Simulation summary

Task: estimate the HSE06 hybrid DFT result for LiLaO₂ [P6₃/mmc].
Answer: volume 17.7 Å³/atom

Q: What does r2SCAN+rVV10 give for C₁₃H₁₇ClN₄O [P1̄]?
A: The theoretical least direct gap is 2.77 eV.

Q: What does r2SCAN+rVV10 give for La6CoO12 [R-3]?
A: The magnetic moment is 0.16 μB/atom.

Task: estimate the r2SCAN+SOC result for InPd4Sb3 [Imm2].
Answer: density of states within about 0.2 eV of the Fermi level 0.424 states/eV per atom

Task: estimate the r2SCAN+rVV10 result for Al₃Ba₃As₅ [R3̄c].
Answer: energy above hull 0.0 meV/atom, cohesive energy 4.11 eV/atom and density 4.50 g/cm³
When it is measured, the density is 4.499 g/cm³ (rhombohedral, 200 K, from X-ray cell).

Task: estimate the r2SCAN+rVV10 result for scandium sesquitelluride [C2/m].
Answer: shear modulus 28.6 GPa, Young's modulus 70.2 GPa, Poisson ratio 0.23, density 5.29 g/cm³, hydrostatic bulk modulus 42.6 GPa and universal anisotropy index 0.14
Experiment gives Sc2Te3 (hexagonal) a density of 5.29 g/cm³ (298 K).

Q: What does r2SCAN meta-GGA give for GdLa₁₅O₂₄ [C2]?
A: The gap slope with pressure is 4.2 meV/GPa, the theoretical gap slope with log volume is -0.51 eV, the log moment slope with log volume is 0.02 and the hydrostatic bulk modulus is 120 GPa.

Q: What does HSE06 + spin-orbit coupling give for the junction between In₀.₄₃₇₅Al₀.₁₂₅Ga₀.₄₃₇₅P and gallium arsenide on a (001) GaAs substrate?
A: The electron barrier from the first layer into the second is -0.303 eV, the hole barrier from the first layer into the second is -0.522 eV, the theoretical first layer's gap is 2.13 eV and the theoretical second layer's gap is 1.30 eV.

Task: estimate the r2SCAN meta-GGA result for the (211) surface of Sc2MnFeRu2 [Ama2].
Answer: surface energy 1.99 J/m2

Task: estimate the HSE06 + spin-orbit coupling result for Sn3As2Te2S4 [R-3m].
Answer: undoped conductivity over relaxation time (a, 300 K) 0.057 ×10¹⁸ per Ω m s, undoped conductivity over relaxation time (a, 600 K) 0.83 ×10¹⁸ per Ω m s and undoped conductivity over relaxation time (a, 900 K) 2.7 ×10¹⁸ per Ω m s

Task: estimate the HSE06 hybrid DFT result for SnZrO₄ [Cmmm].
Answer: theoretical band gap 3.96 eV

Q: What does DFT (PBEsol) give for ordered AgCl₀.₅I₀.₂₅Br₀.₂₅ [I4̄]?
A: The bulk modulus is 37 GPa.

Task: estimate the r2SCAN + spin-orbit coupling result for WYN₃ [P2₁/m].
Answer: undoped Seebeck coefficient with scattering by density of states (900 K) -907 μV/K

Task: estimate the HSE06 + spin-orbit coupling result for electrons in La2PtO4 [Cmce].
Answer: highest power factor over relaxation time (300 K) 9.3 ×10¹⁰ W/(m K² s), highest power factor over relaxation time (600 K) 18 ×10¹⁰ W/(m K² s) and highest power factor over relaxation time (900 K) 27 ×10¹⁰ W/(m K² s)

Q: What does r2SCAN + spin-orbit coupling give for InMg₂AgTe₄ [I4̄2m]?
A: The undoped Seebeck coefficient with scattering by density of states (900 K) is -790 μV/K.

Task: estimate the r2SCAN+U result for RaNiF4 [Cmc21].
Answer: electron density of states mass 10 m_e, effective density of conduction states at 300 K 7.9e+20 per cm³, distance to the next conduction band of its spin 0.01 eV, hole mass 21 m_e, hole density of states mass 17 m_e and effective density of valence states at 300 K 1.7e+21 per cm³